DFT results

| formula | theory | free energy of segregation to grain boundaries [eV] | segregation energy at the deepest site [eV] | volume added per dissolved atom [Å³] |
|---|---|---|---|---|
| Li in the Ti matrix (T = 550 K) | r²SCAN | -0.184 | -0.222 | -1.914 |
| Co in the Ni matrix (T = 600 K) | r²SCAN | -0.075 | -0.047 | 0.171 |
| Cd in the Ag matrix (T = 550 K) | r²SCAN | -0.090 | -0.148 | 2.564 |